1. monoclinic ZrWO5 [Pm, no. 6]: DFT-LDA unit cell volume 91.65 Å³, number of formula units Z 1
2. orthorhombic Ni4CuAgAl2 [Cmmm, no. 65]: EAM (force field) (remark: doubtful: it relaxed to a cell whose proportions differ from the given one's by over 8%) unit cell volume (16 atoms) 218.3 Å³
3. hexagonal NaBeAs [P6_3/mmc, no. 194]: r2SCAN+D3(BJ) unit cell volume 108.7 Å³, number of atoms in the cell 6
4. hexagonal La2O3 [P-3m1]: DFT (PBEsol) unit cell volume 80.03 Å³, number of atoms in the cell 5
5. triclinic C46H54Si2 [P-1, no. 2]: HSE06+D3(BJ) (remark: doubtful: the cell isn't fully relaxed) unit cell volume (102 atoms) 943.0 Å³, volume per atom 9.245 Å³
6. Al5B2N5P2 [R3m]: r2SCAN+rVV10 unit cell volume (hexagonal axes) 439.6 Å³, number of atoms in the cell 42
7. SrRhF8 [P-1]: r2SCAN meta-GGA unit cell volume 151.0 Å³, number of formula units Z 1
8. Cs4P2O7 [Cm]: r2SCAN meta-GGA unit cell volume (26 atoms) 577.2 Å³
9. Fe4Co3Pt [P4/mmm]: DFT (PBEsol) unit cell volume 93.48 Å³, number of formula units Z 1, volume per atom 11.68 Å³
10. monoclinic SrAlO(AsO4) [C2/c, no. 15]: r2SCAN+rVV10 unit cell volume (32 atoms) 381.4 Å³
11. Cs2SnP2 [Ibam]: HSE06 hybrid DFT unit cell volume 754.8 Å³, number of formula units Z 4
12. tetragonal Ba2Ca2Cu3HgO8 [P4/mmm, no. 123]: r2SCAN meta-GGA unit cell volume (Z = 1) 237.8 Å³, volume per atom 14.86 Å³
13. tetragonal TiWC [I4_1md, no. 109]: DFT (PBEsol) unit cell volume 295.1 Å³, number of atoms in the cell 24, volume per atom 12.30 Å³
14. orthorhombic BaLa3Ru [Pmmm, no. 47]: r2SCAN meta-GGA unit cell volume 201.8 Å³, number of formula units Z 1
15. SrMg2Au [Cmcm]: DFT (PBEsol) unit cell volume (Z = 4) 407.6 Å³
16. tetragonal La2Rh4FeBi3 [P-4m2, no. 115]: HSE03 (remark: not the ground state) unit cell volume (10 atoms) 220.3 Å³
17. orthorhombic Cu2SnS2Se [Cmc2_1, no. 36]: PET-OMat-S (machine-learned potential) unit cell volume (24 atoms) 517.4 Å³, volume per atom 21.56 Å³
18. rock-salt SrPo: HSEsol unit cell volume 310.6 Å³, number of formula units Z 4, volume per atom 38.82 Å³
19. monoclinic MnV2SnO6 [P2_1/m, no. 11]: PBE+U unit cell volume (20 atoms) 221.2 Å³
20. Ti2TaNbSe8 [C2/m]: DFT-LDA unit cell volume 493.1 Å³, number of formula units Z 2
21. rhombohedral In2Ga2Al3As7 [R3m, no. 160]: DFT-LDA unit cell volume (hexagonal axes, 42 atoms) 997.4 Å³
22. TiTaAgAl3 [Amm2]: PET-MAD-S 1.6 (machine-learned potential) unit cell volume 194.4 Å³, number of atoms in the cell 12, volume per atom 16.20 Å³
23. monoclinic ZnWO4: r2SCAN meta-GGA unit cell volume 131.8 Å³, number of formula units Z 2
24. orthorhombic Ti3CuN [Cmcm, no. 63]: r2SCAN meta-GGA unit cell volume (Z = 4) 260.8 Å³, volume per atom 13.04 Å³